DFT results

| Crystal | Space group | Functional | Result |
|---|---|---|---|
| GaSn3C3N | Pm | LDA | conventional cell volume (8 atoms) 114.3 Å³; volume per atom 14.29 Å³ |
| pyrochlore bismuth stannate | Fd-3m | PBEsol | unit cell volume 1201 Å³; number of formula units Z 8; volume per atom 13.64 Å³ |
| PtIrGeSi | Pmn21 | PET-OMat-S (machine-learned potential) | unit-cell volume (Z = 2) 124.9 Å³; volume per atom 15.61 Å³ |
| MnBr3 (manganese tribromide) | R3 | r²SCAN+rVV10 | volume of the conventional unit cell (hexagonal axes, 24 atoms) 650.6 Å³; volume per atom 27.11 Å³ |
| layered lithium chromium oxide | - | r2SCAN | volume of the conventional unit cell (hexagonal axes, Z = 3) 104.0 Å³ |
| Cu2MgO4Si | P-3m1 | MACE-MPA-0 (machine-learned potential) | cell volume V 86.99 Å³; number of formula units Z 1 |
| Fe3GaN | Pm-3m | LDA | volume of the conventional unit cell 48.69 Å³; number of atoms in the cell 5 |
| Dy10Sn3Sb3 | P-62m | r²SCAN+rVV10 | cell volume V 437.6 Å³; number of atoms in the cell 16; volume per atom 27.35 Å³ |
| CuSiTa | P6_3/mmc | OFR2 | unit cell volume (Z = 2) 83.85 Å³; volume per atom 13.98 Å³ |
| Hf2SnPtSe8 | P3m1 | r²SCAN+rVV10 | unit cell volume 295.0 Å³; number of formula units Z 1 |
| Ca2ScSe3 | Immm | r²SCAN+SOC | unit cell volume (12 atoms) 285.5 Å³ |
| Fe3NS2 | Imm2 | r2SCAN | unit cell volume 187.0 Å³; number of formula units Z 2 |
| Ba2BiLi | Fm-3m | r²SCANh | cell volume V (Z = 4) 629.1 Å³ |
| BiKTe2 | Fd-3m | r2SCAN | unit cell volume 2361 Å³; number of formula units Z 16 |
| Li6Mn2O5 | Immm | r2SCAN | cell volume (26 atoms) 246.0 Å³ |
| P-gold(I) bromide | - | PBE+D3 | conventional cell volume 210.0 Å³; number of formula units Z 4 |
| BaB6 | Pm-3m | LDA | cell volume V 74.96 Å³; number of formula units Z 1 |
| HfN2W | P6_3/mmc | r2SCAN | unit cell volume (Z = 2) 87.04 Å³ |
| full-Heusler Co2CrSi | - | MACE-MPA-0 (machine-learned potential) | unit-cell volume (16 atoms) 179.4 Å³ |
| As2CaCs2Mg | P-4m2 | HISS | cell volume (Z = 1) 203.0 Å³ |
| D023 Ag3Mg | - | PET-MAD-S 1.6 (machine-learned potential) | conventional cell volume (16 atoms) 281.4 Å³ |
| Ti2Si2O7 | C2/m | MACE-MPA-0 (machine-learned potential) | volume of the conventional unit cell (22 atoms) 248.4 Å³ |
| Ti3Ta2NbC6 | P3m1 | PET-MAD-S 1.6 (machine-learned potential) | unit cell volume (12 atoms) 128.2 Å³; volume per atom 10.69 Å³ |
| ordered ZrGe0.75Si0.25 | Pmm2 | r2SCAN | unit-cell volume (8 atoms) 147.6 Å³ |